formula  space group  case  method  result
Sr3CaAl8  P3m1  Pb substituting for Al (site 1 of 4), 1 in 24  WC  near-Fermi-level density of states (DOS, window half-width ≈ 0.4 eV) 0.503 states/eV per atom
tetragonal Hf₄N₅  I4/m, #87  carbon on the nitrogen site (4-fold site), substitution level 1/20  HSE06  near-Fermi-level density of states (DOS, window half-width ≈ 0.4 eV) 0.144 states/eV per atom
trigonal W₄V₂C₃N₃  P3m1, #156  using the Nb₂W₄C₃N₃ cell parameters  r2SCAN  near-Fermi-level density of states (DOS, window half-width ≈ 0.4 eV) 0.310 states/eV per atom; G_H 199.5 GPa; Young's modulus (Voigt–Reuss–Hill average) 476.8 GPa; single-crystal elastic constant C11 541.0 GPa; single-crystal elastic constant C12 124.8 GPa; single-crystal elastic constant C13 91.02 GPa
monoclinic VMoSeTe₃  C2/m, #12  -  rVV10  near-Fermi-level density of states (DOS, window half-width ≈ 0.4 eV) 0.642 states/eV per atom
B2 AlNi  Pm3̄m, #221  niobium on the nickel site, substitution level 1/16  PBEsol  near-Fermi-level density of states (DOS, window half-width ≈ 0.4 eV) 0.523 states/eV per atom
L12 InPt₃  Pm3̄m, #221  calcium on the indium site, substitution level 1/8  r2SCAN  near-Fermi-level density of states (DOS, window half-width ≈ 0.4 eV) 0.687 states/eV per atom
hexagonal AlZr₃C₂  P6₃/mmc, #194  using the Ti₃AlC₂ cell parameters  PBEsol  near-Fermi-level density of states (DOS, window half-width ≈ 0.4 eV) 0.446 states/eV per atom
ZrTa2  P63/mmc  -  HISS  near-Fermi-level density of states (DOS, window half-width ≈ 0.4 eV) 1.385 states/eV per atom
LaPtAuAl5  Imm2  -  MS0  near-Fermi-level density of states (DOS, window half-width ≈ 0.4 eV) 0.293 states/eV per atom
monoclinic Ga₂AlIr₂YLa  Cm, #8  superlattice, 2/2 stacking  r2SCAN  near-Fermi-level density of states (DOS, window half-width ≈ 0.4 eV) 0.473 states/eV per atom
AlSbSe4  C2/m  neutral Al interstitial, 36-atom cell  TASK  near-Fermi-level density of states (DOS, window half-width ≈ 0.4 eV) 0.155 states/eV per atom
cubic Pt₃O₄  Pm3̄n, #223  -  r2SCAN  near-Fermi-level density of states (DOS, window half-width ≈ 0.4 eV) 0.646 states/eV per atom